At the r2SCAN, an upper bound level, LiO5SiU [Pnma, orthorhombic] shows a potential well depth ΔE of the polar state of 0.0 meV per atom and a polarization switching barrier of 0.0 meV per atom.
According to r2SCAN+rVV10, AlHO5S [C2/c, monoclinic] has a potential well depth ΔE of the polar state of 0.0 meV per atom and a polarization switching barrier of 0.0 meV per atom.